{"formula": "LaAg3Zn2", "sg": "P63/mmc", "case": "(10-10) surface, 7.9 Å film", "xc": "r²SCAN", "remark": "doubtful: the cells may differ in a second way, such as a distortion that only some of them made, so their differences needn't come from the stated change", "density of states N(E) averaged over approximately EF ± 0.2 eV [states/eV per atom]": 0.419}
{"formula": "Rb2 Se5", "sg": "C2/m", "xc": "WC", "computed band-gap energy [eV]": 0.5}
{"formula": "Ag1 Ba1 Mg2 Si1", "sg": "I4mm", "case": "neutral Ag vacancy, 25 atoms per supercell", "xc": "r²SCAN", "mean radial displacement of the defect's first coordination shell (positive outward) [Å]": 0.135, "maximum atomic displacement in the host lattice [Å]": 0.345}
{"formula": "GaAl4N5", "sg": "I-4", "xc": "r²SCAN", "ΔHf [eV atom⁻¹]": -1.4}